r2SCAN meta-GGA run on chalcopyrite MgSnAs2 finished: temperature coefficient of the band gap at 300 K = -0.41 meV/K, zero-point renormalization of the band gap = -61 meV, ΔE_g at 300 K relative to the static-lattice gap = -147 meV, E_g(300 K) − E_g(0 K) = -86 meV, orientationally averaged clamped-ion permittivity = 9.60